Formula, Space group, Theory, Net moment [μB/formula unit]
RhCuTeO₆, C2/c, r²SCAN+U, 2.00